Calculated properties

Formula & Symmetry & Method & Volume of the conventional unit cell [Å³] & Number of atoms in the cell & Volume per atom [Å³] \\
\hline
C₂₄H₂₈LiN₈S₄Sm & No. 82 & r2SCAN+rVV10 & 1422 & 132 & 10.77 \\